Q: What does r²SCAN give for KLuBeS3 [Cmcm]?
A: The quadrupole coupling size (Lu) is 993 MHz, the highest NQR line (Lu) is 213 MHz, the field gradient Vzz (Be) is -0.41 ×10²¹ V/m², the field gradient's asymmetry (Be) is 0.46, the quadrupole coupling size (Be) is 0.525 MHz and the highest NQR line (Be) is 0.272 MHz.

Q: What does HSE give for Ca12Ga11Si12AsN36 [P1]?
A: The calculated band gap with spin-orbit coupling is 3.64 eV.